According to DFT-PBE, NaBF4 [Cc] has a cell volume of 536.4 Å³, a number of formula units Z of 4 and a volume per atom of 22.35 Å³.

According to DFT-PBEsol, CuGaF4 [R-3m] has a cell volume (hexagonal axes, Z = 3) of 195.0 Å³.

According to DFT (r2SCAN), HfRuZn11 [C2/m] has a cell volume (26 atoms) of 379.9 Å³ and a volume per atom of 14.61 Å³.

At the DFT-PBE level, ZnSiPAs [R3m] shows a cell volume (hexagonal axes) of 251.6 Å³ and a number of formula units Z of 3.

According to DFT (r2SCAN), lithium tetrahydridogallate [I4_1/amd] has a cell volume of 250.1 Å³ and a number of formula units Z of 4.

At the DFT (r2SCAN) level, AgIn2H7 [R-3m] shows a cell volume (hexagonal axes) of 332.6 Å³, a number of atoms in the cell of 30 and a volume per atom of 11.09 Å³.

At the DFT (LDA) level, GaAlSb2 [P3m1] shows a cell volume of 112.3 Å³ and a number of formula units Z of 1.

At the MACE-MPA-0 (machine-learned potential) level, Ti4N5 [C2/m] shows a cell volume (18 atoms) of 188.5 Å³.